Ba2GaO4 (space group I4/mmm) by hybrid DFT (HSE06) -> unit-cell volume (Z = 2) 213.4 Å³, volume per atom 15.24 Å³
Mn5Si (space group Amm2) by DFT (r2SCAN) -> volume of the unit cell (12 atoms) 158.4 Å³, volume per atom 13.20 Å³
cadmium germanium nitride (space group R-3m) by PBE+D3(BJ) -> cell volume V (hexagonal axes, 12 atoms) 135.3 Å³
CoSbS3 (space group Pnma) by DFT (r2SCAN) -> volume of the unit cell 377.4 Å³, number of formula units Z 4
K2MgH4 (space group I4/mmm) by DFT (r2SCAN) -> cell volume V (Z = 2) 217.4 Å³
PtAu (space group P4/nmm) by SG4 -> unit-cell volume (4 atoms) 63.58 Å³
MgHg3Se4 (space group Pc) by PET-OMAD-S (machine-learned potential) -> cell volume V (16 atoms) 449.6 Å³, volume per atom 28.10 Å³
Y3SnSe2 (space group P-3m1) by DFT (r2SCAN) -> unit cell volume (Z = 1) 157.3 Å³
CdTe2 (space group Pnnm) by r²SCAN+rVV10 -> conventional cell volume (6 atoms) 190.9 Å³
Ta3Mn3C (space group P4/mmm) by DFT (r2SCAN) -> conventional cell volume 103.2 Å³, number of formula units Z 1
lanthanum gallate (space group Imma) by r²SCAN+rVV10 -> unit cell volume 233.6 Å³, number of atoms in the cell 20, volume per atom 11.68 Å³
CoAu2Cu (space group C2/m) by EAM (force field) -> cell volume V (8 atoms) 115.0 Å³
Al2B2P3Sb (space group P3m1) by DFT (r2SCAN) -> unit cell volume 140.5 Å³, number of atoms in the cell 8
PbSn (space group R-3m) by DFT (PBEsol) -> cell volume (hexagonal axes) 915.5 Å³, number of atoms in the cell 24
Na4IrPt6Ga6 (space group Im-3m) by DFT (r2SCAN) -> unit cell volume (Z = 2) 565.4 Å³, volume per atom 16.63 Å³
Mg2TiCd (space group P4/mmm) by WC -> cell volume 76.63 Å³, number of atoms in the cell 4
YAu2 (space group I4/mmm) by hybrid DFT (HSE06) -> cell volume (Z = 2) 125.6 Å³
Gd3Ni2Ga9 (space group Immm) by DFT (r2SCAN) -> volume of the unit cell (28 atoms) 492.8 Å³
BaSrInSbO6 (space group F-43m) by DFT (r2SCAN) -> conventional cell volume 555.6 Å³, number of formula units Z 4
NaBaHgSb (space group F-43m) by DFT (PBEsol) -> cell volume V 496.0 Å³, number of formula units Z 4
Sr4CaTe5 (space group I4/mmm) by DFT (PBEsol) -> cell volume V 702.6 Å³, number of formula units Z 2
MgZrIrCo (space group P-43m) by DFT (r2SCAN) -> unit cell volume 255.8 Å³, number of formula units Z 4
Al2Cu (space group Pmmm) by DFT (PBEsol) -> unit cell volume (6 atoms) 85.93 Å³
TaWCN (space group Pmm2) by PET-OMAD-S (machine-learned potential) -> volume of the unit cell 83.89 Å³, number of formula units Z 2, volume per atom 10.49 Å³